Calculated properties

With r2SCAN+rVV10, we obtain for AuCu7O4 (space group P2/m, No. 10) a unit cell volume of 159.4 Å³, a number of formula units Z of 1 and a volume per atom of 13.29 Å³. Calculations on CaIrAs (space group Pmc21, No. 26) with DFT-r2SCAN yield a cell volume of 250.4 Å³, a number of formula units Z of 4 and a volume per atom of 20.87 Å³. Calculations on LiFeW3Cl12 (space group P312) with r2SCAN+U+rVV10 yield a volume of the conventional unit cell (Z = 1) of 383.4 Å³. With DFT-r2SCAN, we obtain for NiSn2 (space group Fm-3m, No. 225) a unit-cell volume of 240.8 Å³ and a number of atoms in the cell of 12. Calculations on In4Ga2P5As (space group P3m1) with PBEsol+D3 yield a cell volume V (12 atoms) of 288.2 Å³. Calculations on Cd4SSeTe2 (space group I-42m) with rVV10 yield a unit cell volume (16 atoms) of 513.8 Å³. With DFT-r2SCAN, we obtain for Ba2HgB2S6 (space group C2/m) a cell volume (Z = 2) of 526.9 Å³. With DFT-r2SCAN, we obtain for epsilon-HfH2 (space group I4/mmm) a volume of the unit cell of 51.72 Å³ and a number of atoms in the cell of 6.